Simulation summary

## MgCdSeS [R3m]
r2SCAN meta-GGA results
refractive index for light polarized perpendicular to the c axis: 2.231
refractive index n$_c$ (E ∥ c): 2.200

## Al2SbP [P-4m2]
r2SCAN meta-GGA results
refractive index for light polarized perpendicular to the c axis: 2.969
refractive index n$_c$ (E ∥ c): 3.016

## La$_3$SbS$_6$ [Cmc2$_1$, no. 36]
r2SCAN meta-GGA results
refractive index n$_a$ (E ∥ a): 2.489
n$_b$: 2.648
refractive index n$_c$ (E ∥ c): 2.783

## AgZn2InS4 [I-42m]
r2SCAN meta-GGA results
refractive index for light polarized perpendicular to the c axis: 2.440
refractive index n$_c$ (E ∥ c): 2.464

## Ba$_2$NbO$_9$P$_2$F [P2$_1$, no. 4]
r2SCAN meta-GGA results
n for E ∥ (θ = 76° from z, φ = 180° from x): 1.694
n$_b$: 1.719
n for E ∥ (θ = 14° from z, φ = 0° from x): 1.730

## Bi3AlS6 [Cmc21]
r2SCAN and r2SCAN+rVV10 results
refractive index n$_a$ (E ∥ a): 3.307
n$_b$: 3.219
refractive index n$_c$ (E ∥ c): 3.232

## CuSrPS$_4$ [I-4, no. 82]
r2SCAN and r2SCAN+rVV10 results
refractive index for light polarized perpendicular to the c axis: 2.345
refractive index n$_c$ (E ∥ c): 2.172

## MgZnTe$_2$ (magnesium zinc telluride) [R3m, no. 160]
r2SCAN meta-GGA results
refractive index for light polarized perpendicular to the c axis: 2.533
refractive index n$_c$ (E ∥ c): 2.480

## magnesium selenide (MgSe) [R3m, no. 160]
r2SCAN meta-GGA results
refractive index for light polarized perpendicular to the c axis: 2.054
refractive index n$_c$ (E ∥ c): 2.070
experimental value: MgSe (halite type, Fm-3m): refractive index = 2.48 (at 589 nm); MgSe (phase not stated): refractive index = 2.48 (at 589 nm)

## zinc gallium sulfide (ZnGa$_2$S$_4$) [P-42m, no. 111]
r2SCAN meta-GGA results
refractive index for light polarized perpendicular to the c axis: 2.364
refractive index n$_c$ (E ∥ c): 2.340

## wurtzite AlAs [P63mc]
r2SCAN meta-GGA results
refractive index for light polarized perpendicular to the c axis: 2.846
refractive index n$_c$ (E ∥ c): 2.902
experimental value: AlAs (zincblende, F-43m): refractive index = 3.178 (298 K, at band-gap photon energy), refractive index = 3.3 (wavelength between 540 and 590 nm)

## Ba2BiVO6 [Cmc21]
r2SCAN meta-GGA results
refractive index n$_a$ (E ∥ a): 1.871
n$_b$: 1.826
refractive index n$_c$ (E ∥ c): 1.997

## Cd$_2$ZnTe$_3$ (cadmium zinc telluride) [Cc, no. 9]
r2SCAN and r2SCAN+rVV10 results
n for E ∥ (θ = 28° from z, φ = 180° from x): 2.756
n for E ∥ (θ = 62° from z, φ = 0° from x): 2.769
n$_b$: 2.770

## MgCd$_3$Te$_4$ (magnesium cadmium telluride) [I-42m, no. 121]
r2SCAN meta-GGA results
refractive index for light polarized perpendicular to the c axis: 2.584
refractive index n$_c$ (E ∥ c): 2.581

## Ag3VSe2S2 [Cmm2]
r2SCAN and r2SCAN+rVV10 results
refractive index n$_a$ (E ∥ a): 2.408
n$_b$: 2.467
refractive index n$_c$ (E ∥ c): 2.414

## WOCl4 [I4]
r2SCAN meta-GGA results
refractive index for light polarized perpendicular to the c axis: 2.070
refractive index n$_c$ (E ∥ c): 1.966

## AlAg$_2$SbS$_4$ [P1, no. 1]
r2SCAN meta-GGA results
n for E ∥ (θ = 60° from z, φ = −138° from x): 2.579
n for E ∥ (θ = 61° from z, φ = −29° from x): 2.611
n for E ∥ (θ = 44° from z, φ = 96° from x): 2.976

## 2H-aluminum monophosphide
r2SCAN meta-GGA results
refractive index for light polarized perpendicular to the c axis: 2.698
refractive index n$_c$ (E ∥ c): 2.752
experimental value: AlP (zincblende, F-43m): refractive index = 3 (300 K), refractive index = 3 (at 500 nm)

## SnBe$_2$SiAs$_4$ [I-4, no. 82]
r2SCAN meta-GGA results
refractive index for light polarized perpendicular to the c axis: 3.278
refractive index n$_c$ (E ∥ c): 3.213

## Ge₂K₂O₆Zn [No. 20]
r2SCAN meta-GGA results
refractive index n$_a$ (E ∥ a): 1.655
n$_b$: 1.685
refractive index n$_c$ (E ∥ c): 1.686

## Ba$_2$MgP$_2$ (barium magnesium phosphide) [Cmc2$_1$, no. 36]
r2SCAN and r2SCAN+rVV10 results
refractive index n$_a$ (E ∥ a): 2.761
n$_b$: 2.685
refractive index n$_c$ (E ∥ c): 2.798

## HfGaSbO$_6$ [P4$_2$nm, no. 102]
r2SCAN meta-GGA results
refractive index for light polarized perpendicular to the c axis: 2.001
refractive index n$_c$ (E ∥ c): 2.113

## molybdic anhydride (MoO$_3$) [Pc, no. 7]
r2SCAN meta-GGA results
n for E ∥ (θ = 39° from z, φ = 180° from x): 2.180
n$_b$: 2.404
n for E ∥ (θ = 51° from z, φ = 0° from x): 2.426
experimental value: MoO3 (Pnma): refractive index = 2.3

## Mg$_2$SiSe$_4$ [I-42m, no. 121]
r2SCAN and r2SCAN+rVV10 results
refractive index for light polarized perpendicular to the c axis: 2.149
refractive index n$_c$ (E ∥ c): 2.152